Simulation summary

At the DFT (r2SCAN) level, Sc6Ni5Al (Cmmm) shows an EFG tensor eigenvalue V_zz for Al of -0.68 ×10²¹ V/m², an Al quadrupolar asymmetry parameter η_Q of 0.61, a magnitude of the Al quadrupole coupling constant of 2.43 MHz and a max. NQR freq. (Al) of 0.684 MHz.
At the DFT (r2SCAN) level, SrMgIr2Si (P4/nmm) shows an EFG tensor eigenvalue V_zz for Sr of 2.72 ×10²¹ V/m², a Sr quadrupolar asymmetry parameter η_Q of 0.00, a magnitude of the Sr quadrupole coupling constant of 20.0 MHz, a max. NQR freq. (Sr) of 3.34 MHz, an EFG tensor eigenvalue V_zz for Mg of 0.26 ×10²¹ V/m² and a Mg quadrupolar asymmetry parameter η_Q of 0.00.
At the DFT (r2SCAN) level, BaTeO3 (P21/c) shows an EFG tensor eigenvalue V_zz for Ba of -9.07 ×10²¹ V/m², a Ba quadrupolar asymmetry parameter η_Q of 0.33, a magnitude of the Ba quadrupole coupling constant of 51.8 MHz, a max. NQR freq. (Ba) of 26.4 MHz, an EFG tensor eigenvalue V_zz for Te of -42.9 ×10²¹ V/m² and a Te quadrupolar asymmetry parameter η_Q of 0.13.
At the r²SCAN+rVV10 level, CsSnSeS₂ (P1̄, #2) shows an EFG tensor eigenvalue V_zz for Cs of 5.35 ×10²¹ V/m², a Cs quadrupolar asymmetry parameter η_Q of 0.12, a magnitude of the Cs quadrupole coupling constant of 0.444 MHz, a max. NQR freq. (Cs) of 0.095 MHz, an EFG tensor eigenvalue V_zz for Sn of -6.89 ×10²¹ V/m² and a Sn quadrupolar asymmetry parameter η_Q of 0.50.
At the DFT (r2SCAN) level, yttrium aluminum nitride (YAl₂N₃) (Cmc2₁, #36) shows an EFG tensor eigenvalue V_zz for Y of 4.94 ×10²¹ V/m², an Y quadrupolar asymmetry parameter η_Q of 0.67, an EFG tensor eigenvalue V_zz for Al of 0.79 ×10²¹ V/m², an Al quadrupolar asymmetry parameter η_Q of 0.82, a magnitude of the Al quadrupole coupling constant of 2.79 MHz and a max. NQR freq. (Al) of 0.761 MHz.
At the DFT (r2SCAN) level, cesium neptunium oxide (CsNpO₄) (P4/mmm, #123) shows an EFG tensor eigenvalue V_zz for Cs of 0.40 ×10²¹ V/m², a Cs quadrupolar asymmetry parameter η_Q of 0.00, a magnitude of the Cs quadrupole coupling constant of 0.033 MHz, a max. NQR freq. (Cs) of 0.007 MHz, an EFG tensor eigenvalue V_zz for Np of 109 ×10²¹ V/m² and a Np quadrupolar asymmetry parameter η_Q of 0.00.
According to r²SCAN+rVV10, lithium thallium chloride (LiTl₃Cl₆) (P2₁/c, #14) has an EFG tensor eigenvalue V_zz for Li of 0.016 ×10²¹ V/m², a Li quadrupolar asymmetry parameter η_Q of 0.60, a magnitude of the Li quadrupole coupling constant of 0.016 MHz and a max. NQR freq. (Li) of 0.008 MHz.
According to DFT (r2SCAN), costibite cobalt antimony sulfide (Pmn2₁, #31) has an EFG tensor eigenvalue V_zz for Co of 1.73 ×10²¹ V/m², a Co quadrupolar asymmetry parameter η_Q of 0.91, a magnitude of the Co quadrupole coupling constant of 17.5 MHz, a max. NQR freq. (Co) of 3.43 MHz, an EFG tensor eigenvalue V_zz for Sb of 37.2 ×10²¹ V/m² and a Sb quadrupolar asymmetry parameter η_Q of 0.21.